When NiVSe4 (Cm) is calculated with r2SCAN+rVV10, the mean atoms-in-molecules (AIM) basin volume for Ni is 10.3 Å^3, the mean atoms-in-molecules (AIM) basin volume for V is 9.7 Å^3 and the mean atoms-in-molecules (AIM) basin volume for Se is 24.6 Å^3. We ran r2SCAN on MnRu4Al3 (P4/mmm) and found that its mean atoms-in-molecules (AIM) basin volume for Mn is 9.8 Å^3, its mean atoms-in-molecules (AIM) basin volume for Ru is 20.2 Å^3 and its mean atoms-in-molecules (AIM) basin volume for Al is 5.0 Å^3.